Calculated properties

crystal	space group	system	theory	remark	result	experiment
MgCr2Se4 (magnesium chromium selenide)	Fd-3m	-	r2SCAN	-	shear modulus 29.1 GPa; Young's modulus 76.9 GPa; Poisson ratio 0.32; density 4.79 g/cm³; hydrostatic bulk modulus 71.6 GPa; universal anisotropy index 0.69	-
MgCu2-type Al2Sc	-	-	r2SCAN	-	bulk modulus 95 GPa	-
Mn-Cu-Sn compound MnCu6Sn	Amm2	-	r2SCAN	-	sizes of spin moments (with spin-orbit coupling, Mn) 4.04 μB	-
BaAl2Cl8 (barium aluminum chloride)	P2/c	-	r2SCAN+rVV10	-	elastic constant (C44) 8.7 GPa; elastic constant (C55) 4.2 GPa; elastic constant (C66) 3.4 GPa; elastic constant (C15) -1.4 GPa; elastic constant (C25) -2.9 GPa; elastic constant (C35) -2.4 GPa	-
Ba-Pt-Ga compound BaPt5Ga2	Immm	-	r2SCAN	-	absorption of a small sphere in water (400 to 700 nm) 13 μm²/μm³; absorption of a small sphere in water (700 to 1350 nm) 4.4 μm²/μm³	-
interface between Ag(111) and Ta-terminated TaN(10−11) (tungsten carbide structure)	-	-	r2SCAN+rVV10	-	work of separation 2.95 J/m²; work of adhesion (at most twice the metal's surface energy) 2.48 J/m²; contact angle 0 degrees; spacing 2.46 Å	-
BaHf/a-ZrO2	-	-	r2SCAN	a learned potential made the glass; this method failed a lab check: effective work function on HfO₂	effective work function 3.527 eV	-
glaserite-type V2YK3O8	-	-	r2SCAN	-	mean Bader basin volume (K) 19.6 Å³; mean Bader basin volume (Y) 12.3 Å³; mean Bader basin volume (V) 7.5 Å³; mean Bader basin volume (O) 17.8 Å³	-
KRhS2	P-3m1	-	AM05	-	lowest optical phonon at the zone centre (negative if imaginary) 99.63 cm⁻¹	-
Ba5Bi2P (barium bismuth phosphide)	C2/c	-	r2SCAN+rVV10	-	electrons per atom (filled shells, Ba 5p) 6.0; band centre from the Fermi level (filled shells, Ba 5p) -14.28 eV; electrons per atom (filled shells, Bi 6s) 1.8; band centre from the Fermi level (filled shells, Bi 6s) -10.28 eV; electrons per atom (filled shells, Bi 6p) 4.9; band centre from the Fermi level (filled shells, Bi 6p) -1.81 eV	-
Sr5Ir3O12	P-62m	-	HSE06	-	calculated band gap 0.00 eV	-
stannite SnZnCu2Se4	-	at 300 kelvin	r2SCAN	-	lattice thermal conductivity (a) 7.5 W/(m K); lattice thermal conductivity (b) 7.5 W/(m K); lattice thermal conductivity (c) 6.8 W/(m K)	thermal conductivity 3.2 W/(m K) (stannite, 298 K)